Simulation summary

According to r2SCAN, ZnTe (space group F-43m) has a r²SCAN adhesion energy per unit area on magnesium (0001) of 0.46 J m⁻², an interfacial energy with Mg(0001) (r2SCAN) of 0.47 J m⁻² and a ratio of work of adhesion to work of cohesion for the interface with Mg(0001) (DFT-r2SCAN) of 0.379.
According to r2SCAN, YMgSn2 (space group I-42m) has a r²SCAN adhesion energy per unit area on magnesium (0001) of 1.05 J m⁻² and a ratio of work of adhesion to work of cohesion for the interface with Mg(0001) (DFT-r2SCAN) of 0.86.